Simulation summary

Sr2IrO3, (100) film, about 7 Å thick (on the ordered crystal's own axes), with Cu for the outermost Ir by DFT-r2SCAN (remark: doubtful) -> spin polarisation of the electronic states near the Fermi level -9.69 %, highest spin magnetic moment among all atomic sites 0.274 Bohr magnetons